According to DFT (r2SCAN), Ni7Zn2Ga3 (Fmmm) has an optical dielectric constant (real part, 633 nm) of -8.5 and an ε″(633 nm) of 15. According to r2SCAN+rVV10, Cu2HgSnTe2Se2 (Fmm2) has an optical dielectric constant (real part, 633 nm) of 8.8 and an ε″(633 nm) of 6.8. At the DFT (r2SCAN) level, Sc4MgRh2Zn (R-3m) shows an optical dielectric constant (real part, 633 nm) of 1.6 and an ε″(633 nm) of 8.9. At the DFT (r2SCAN) level, ScPd5Te (P4/mmm) shows an optical dielectric constant (real part, 633 nm) of -3.6 and an ε″(633 nm) of 28. At the DFT (r2SCAN) level, LaAu3In4 (P4/mmm) shows an optical dielectric constant (real part, 633 nm) of -4.8 and an ε″(633 nm) of 23. According to DFT (r2SCAN), Sc4Pt5Al (P4/mmm) has an optical dielectric constant (real part, 633 nm) of -5.7 and an ε″(633 nm) of 9.8. At the DFT (r2SCAN) level, Ta2NbC3 (Immm) shows an optical dielectric constant (real part, 633 nm) of -6.9 and an ε″(633 nm) of 9.2. At the DFT (r2SCAN) level, Sc6TeSe2S3 (C2/m) shows an optical dielectric constant (real part, 633 nm) of -4.2 and an ε″(633 nm) of 10. At the DFT (r2SCAN) level, Ac2MgGa7 (P-4m2) shows an optical dielectric constant (real part, 633 nm) of -2.8 and an ε″(633 nm) of 28. According to DFT (r2SCAN), Sr2Ag4SnGe3 (P-4m2) has an optical dielectric constant (real part, 633 nm) of -6.6 and an ε″(633 nm) of 6.5. According to DFT (r2SCAN), La4Pd2Sn5 (C2/m) has an optical dielectric constant (real part, 633 nm) of 2.6 and an ε″(633 nm) of 21. At the DFT (r2SCAN) level, ZrNi3 (R-3m) shows an optical dielectric constant (real part, 633 nm) of 10 and an ε″(633 nm) of 36. At the DFT (r2SCAN) level, MgZn7Ga12 (R-3) shows an optical dielectric constant (real part, 633 nm) of -41 and an ε″(633 nm) of 29. At the DFT (r2SCAN) level, Zr4RhPd3 (Pm) shows an optical dielectric constant (real part, 633 nm) of -0.72 and an ε″(633 nm) of 21. According to DFT (r2SCAN), BaMg3Ag2 (P6/mmm) has an optical dielectric constant (real part, 633 nm) of -14 and an ε″(633 nm) of 12. According to DFT (r2SCAN), YRu2 (Fd-3m) has an optical dielectric constant (real part, 633 nm) of -25 and an ε″(633 nm) of 43. According to DFT (r2SCAN), Mg4Ni3Pd (R-3m) has an optical dielectric constant (real part, 633 nm) of -7.7 and an ε″(633 nm) of 12. According to DFT (r2SCAN), WPt3Zn2 (P4/mmm) has an optical dielectric constant (real part, 633 nm) of -2.3 and an ε″(633 nm) of 23. At the DFT (r2SCAN) level, Y2RuSnC (P4/mmm) shows an optical dielectric constant (real part, 633 nm) of -0.69 and an ε″(633 nm) of 17. At the DFT (r2SCAN) level, Zr6RhGa (R-3) shows an optical dielectric constant (real part, 633 nm) of -11 and an ε″(633 nm) of 30. According to DFT (r2SCAN), Mg2IrIn (P6_3/mmc) has an optical dielectric constant (real part, 633 nm) of -1.7 and an ε″(633 nm) of 15. According to r2SCAN+U, CeU2O6 (Immm) has an optical dielectric constant (real part, 633 nm) of 4.6 and an ε″(633 nm) of 0.92. At the DFT (r2SCAN) level, HfTa4Nb3 (P4/mmm) shows an optical dielectric constant (real part, 633 nm) of -5.7 and an ε″(633 nm) of 8.9. At the DFT (r2SCAN) level, YZrPSe (R3m) shows an optical dielectric constant (real part, 633 nm) of 0.28 and an ε″(633 nm) of 9.3. According to DFT (r2SCAN), Sr2NiCuAl4 (Amm2) has an optical dielectric constant (real part, 633 nm) of -0.09 and an ε″(633 nm) of 10. According to DFT (r2SCAN), PrCo2Ge2 (I4/mmm) has an optical dielectric constant (real part, 633 nm) of 3.9 and an ε″(633 nm) of 14. At the DFT (r2SCAN) level, rock-salt PaAs shows an optical dielectric constant (real part, 633 nm) of 3.7 and an ε″(633 nm) of 5.5. At the DFT (r2SCAN) level, MgRh4Zn2Ga (P4/mmm) shows an optical dielectric constant (real part, 633 nm) of -0.54 and an ε″(633 nm) of 13. According to DFT (r2SCAN), Pd2Ga (Pnma) has an optical dielectric constant (real part, 633 nm) of -8.7 and an ε″(633 nm) of 20. At the DFT (r2SCAN) level, SnNb6S8 (P-3) shows an optical dielectric constant (real part, 633 nm) of 8.4 and an ε″(633 nm) of 17. At the DFT (r2SCAN) level, ScCuAl (Imma) shows an optical dielectric constant (real part, 633 nm) of -7.1 and an ε″(633 nm) of 13. At the DFT (r2SCAN) level, HoB2C2 (P4/mbm) shows an optical dielectric constant (real part, 633 nm) of 0.35 and an ε″(633 nm) of 6.5.